Ge$_3$Si$_{11}$ (#8), Mg at the Si position (Mg$_\text{Si}$) (site 4 of 11), 9.09% Mg
functional: DFT-HSE06
calculated energy gap between occupied and unoccupied states: 0.000 eV

VWMoMn (#216)
functional: DFT-HSE06
calculated energy gap between occupied and unoccupied states: 0.050 eV

YCuF$_6$ (#148), neutral vacant F site (Vac$_\text{F}$), 32-atom cell
functional: DFT-HSE06
calculated energy gap between occupied and unoccupied states: 2.373 eV
total magnetic moment per cell: 7 μB
largest single-site spin moment (m$_{max}$): 1.341 μB

YTiNO2 (I212121), neutral Ti vacancy, 40-atom cell
functional: DFT-HSE06
calculated energy gap between occupied and unoccupied states: 1.432 eV
total magnetic moment per cell: 2 μB
largest single-site spin moment (m$_{max}$): 0.361 μB

GeSi$_5$ (#31), N at the Ge position (N$_\text{Ge}$), 1 in 4
functional: r2SCAN+rVV10
calculated energy gap between occupied and unoccupied states: 0.000 eV

GeSi$_2$ (#10), neutral vacant Ge site (Vac$_\text{Ge}$) (site 2 of 2), 48-atom cell
functional: vdW-DF3-opt1
calculated energy gap between occupied and unoccupied states: 0.000 eV

Cd2Hg3Se3Te2 (Cm), Br substituting for Se (site 3 of 3), 1 in 9
functional: DFT-HSE06
calculated energy gap between occupied and unoccupied states: 0.000 eV

Ag$_2$SnTe$_3$ (#9), As at the Te position (As$_\text{Te}$) (site 3 of 3), 1 in 18
functional: DFT-r2SCAN
calculated energy gap between occupied and unoccupied states: 0.000 eV